Computed values

According to DFT (r2SCAN), HfNiIr6 (P4/mmm) (remark: the magnetic order is undecided) has a maximum on-site magnetic moment of 0.77 μB, a μ_0M_s of 0.00 T, an absolute value of the spin polarization at EF of 0.0 % and an energy advantage of parallel spin alignment over the best alternative arrangement of 0.0 meV per magnetic atom.

According to r2SCAN+U, MgCdCr4O8 (F-43m) has a maximum on-site magnetic moment of 2.45 μB, a μ_0M_s of 0.00 T and an energy advantage of parallel spin alignment over the best alternative arrangement of -13 meV per magnetic atom.

At the DFT (r2SCAN) level, Ni5PtSnTe2 (I4mm) (remark: the magnetic order is undecided) shows a maximum on-site magnetic moment of 0.18 μB, a μ_0M_s of 0.00 T, an absolute value of the spin polarization at EF of 0.0 % and an energy advantage of parallel spin alignment over the best alternative arrangement of 0.0 meV per magnetic atom.

At the DFT (r2SCAN) level, CaEu3Cl4F4 (P4mm) (remark: the magnetic order is undecided) shows a maximum on-site magnetic moment of 6.77 μB, a μ_0M_s of 1.08 T and an energy advantage of parallel spin alignment over the best alternative arrangement of 0.0 meV per magnetic atom.

According to r2SCAN+U, Co10AsO16 (P2/m) has a maximum on-site magnetic moment of 2.50 μB and an absolute value of the spin polarization at EF of 100 %.

According to r2SCAN+U+rVV10, Al3CrO4(OH)4 (R3m) has a maximum on-site magnetic moment of 2.41 μB, a μ_0M_s of 0.00 T and an energy advantage of parallel spin alignment over the best alternative arrangement of -2 meV per magnetic atom.

According to r2SCAN+rVV10, marcasite-type nickel diselenide has a maximum on-site magnetic moment of 1.15 μB, a μ_0M_s of 0.00 T and an energy advantage of parallel spin alignment over the best alternative arrangement of -166 meV per magnetic atom.

According to r2SCAN+U, MnRhO3 (Cc) has a maximum on-site magnetic moment of 3.54 μB, a μ_0M_s of 0.89 T, an absolute value of the spin polarization at EF of 100 % and an energy advantage of parallel spin alignment over the best alternative arrangement of 57 meV per magnetic atom.

At the DFT (r2SCAN) level, GdScRu6C2 (Fm-3m) shows a maximum on-site magnetic moment of 7.01 μB, a μ_0M_s of 0.59 T, an absolute value of the spin polarization at EF of 5 % and an energy advantage of parallel spin alignment over the best alternative arrangement of 2 meV per magnetic atom.

According to DFT (r2SCAN), Mn5NiRhPd (P4/mmm) has a maximum on-site magnetic moment of 3.99 μB, a μ_0M_s of 1.40 T, an absolute value of the spin polarization at EF of 9 % and an energy advantage of parallel spin alignment over the best alternative arrangement of -74 meV per magnetic atom.

At the DFT (r2SCAN) level, K2IrH6 (Fm-3m) shows a maximum on-site magnetic moment of 0.42 μB, a μ_0M_s of 0.09 T and an energy advantage of parallel spin alignment over the best alternative arrangement of 0.0 meV per magnetic atom.

At the DFT (PBE) level, FeZrOF5 (Cmcm) shows a maximum on-site magnetic moment of 3.23 μB, a μ_0M_s of 0.00 T and an energy advantage of parallel spin alignment over the best alternative arrangement of -491 meV per magnetic atom.